Simulation summary

| Formula | Symmetry | System | Functional | Remark | Result | measured |
|---|---|---|---|---|---|---|
| Cd3S2Se | #9 | - | TASK | - | median optical transition energy 7.112 eV | - |
| NaSbF6 | Fm-3m | electrons | HSE06 + spin-orbit coupling | - | peak thermoelectric power factor per relaxation time at 300 K 3.7 ×10¹⁰ W/(m K² s); peak thermoelectric power factor per relaxation time at 600 K 10 ×10¹⁰ W/(m K² s); peak thermoelectric power factor per relaxation time at 900 K 17 ×10¹⁰ W/(m K² s) | - |
| B3Ti2 | #63 | - | r2SCAN | - | percent a-axis strain at 1% volumetric strain 0.39; relative change in lattice constant b (%) for a volume expansion of 1% 0.32; percent expansion of the c axis for 1% volume expansion 0.29 | - |
| K3Ni2O6Sb | #12 | - | r2SCAN+U shifted to the HSE06 gap | - | refractive index along c* at a wavelength of 589 nm 1.84; refractive index at 589 nm in a direction 27° from the a axis 1.92; refractive index for 589 nm light polarised at an angle of 27° to the b-axis 1.93 | - |
| GePtS2Se | #12 | (2 0 -1) facet, Se termination above Pt, from the bulk band edges | HSE06 | - | surface ionization potential (IP) 6.06 eV | - |
| Dy0.5Y1.5O3 | #206 | randomly mixed alloy | HSE06 | 4f levels left out | theoretical energy band gap 5.61 eV | - |
| Pt2S4Se2Sn | #156 | +3% strain along the [1-100] axis, no transverse cell relaxation | rVV10 | - | lowest zone-centre optic mode frequency (negative when imaginary) 22.21 cm^-1 | - |
| Ca2Si3Zn | #69 | - | r2SCAN | - | electric field gradient (EFG) Vzz at zinc nuclei 4.13 ×10²¹ V/m²; Zn-site field-gradient asymmetry parameter 0.07; size of the Zn NMR quadrupolar coupling CQ 12.2 MHz; highest Zn NQR frequency 3.65 MHz | - |
| CaRhSr3 | #46 | - | r2SCAN | - | mean Sr Bader volume 34.6 Å3; mean Ca Bader volume 37.2 Å3; mean Rh Bader volume 59.5 Å3 | - |
| CdKLiO2 | #12 | - | r2SCAN | - | size of the Li NMR quadrupolar coupling CQ 0.098 MHz; highest Li NQR frequency 0.052 MHz; electric field gradient (EFG) Vzz at cadmium nuclei 16.3 ×10²¹ V/m²; Cd-site field-gradient asymmetry parameter 0.26 | - |
| Ni9O10Zn | #2 | (1 0 1) facet, 2 O (out of Ni2O2) termination above 2 Ni (out of Ni2O2), Ni2O2 and ZnNiO2, from the bulk band edges | r2SCAN+U | - | surface ionization potential (IP) 7.37 eV | - |
| P2Sc3Sn | #194 | - | r2SCAN | - | theoretical energy band gap 0.00 eV | - |
| As4NiPd3Ti3 | #6 | - | r2SCAN | - | plasma frequency 0.84 eV; Fermi velocity vF (rms) 1.42 ×10⁵ m/s; ρλ 109 ×10⁻¹⁶ Ω m²; minimum plasma frequency 0.59 eV; maximum plasma frequency 1.03 eV; resistivity × MFP along the best axis 72.0 ×10⁻¹⁶ Ω m² | - |
| AlC2F4Lu3 | #8 | - | PBEsol | - | lowest zone-centre optic mode frequency (negative when imaginary) -185.9 cm^-1; mean electronic dielectric constant ε∞ 5.974; directionally averaged long-wavelength refractive index 2.444 | - |
| O21Tl2V8 | #12 | - | r2SCAN | - | E(VB) − E(VB−1) 0.04 eV | - |
| HfAu4In | C2/m | - | r2SCAN | - | shear modulus of elasticity 40.6 GPa; Young's modulus (Y) 111 GPa; Poisson coefficient 0.36; theoretical density 16 g/cm3; bulk modulus under hydrostatic loading 128 GPa; universal anisotropy factor AU 1.8 | - |
| SrYB12 | Fm-3m | - | r2SCAN | - | plasma frequency 4.04 eV; Fermi velocity vF (rms) 9.41 ×10⁵ m/s; ρλ 28.6 ×10⁻¹⁶ Ω m² | - |
| Cu2Ni | #164 | - | r2SCAN | metallic, and in good metals electrons carry most of the heat | electron thermal conductivity ke at 300 K (WF law) 240 W/(m·K); B/G 2.51; longitudinal sound velocity vL 5.50 km s⁻¹; transverse wave speed cT 2.81 km s⁻¹; Debye sound velocity vD 3.15 km s⁻¹; Debye temperature 420 K; κ_min 1.2 W/(m·K) | - |
| BiIn2Te | #166 | - | rMS-RPBEl | - | average volume per atom 30.3 Å³/atom | - |
| AgGaS2 | Pmn21 | (100) surface, 3.9 Å film | HSE06 | - | theoretical smallest direct gap 3.131 eV | bulk AgGaS2 (chalcopyrite, I-42d): band gap 2.64 eV |
| FeMg3O8Si2 | #26 | calculated at 600 K | r2SCAN+U | - | heat-carrier mean free path (median) 12 nm; median vg (heat carriers) 4.3 km s⁻¹; median relaxation time τ of the heat carriers 2.7 ps | - |
| LiMnO4·3H2O | #186 | - | r2SCAN+rVV10 | - | bulk modulus under hydrostatic loading 26.9 GPa | - |
| C10H10Cl2N2O2 | #4 | - | r2SCAN | - | band gap Eg neglecting spin-orbit coupling (r2SCAN) 2.41 eV | - |
| RbZnPO4 | P21 | - | r2SCAN | signs depend on the cell's orientation | piezoelectric modulus e14 0.08 C/m2; piezoelectric modulus e16 -0.12 C/m2; piezoelectric modulus e21 0.06 C/m2; piezoelectric modulus e22 0.43 C/m2; piezoelectric modulus e23 0.17 C/m2; piezoelectric modulus e25 0.02 C/m2 | - |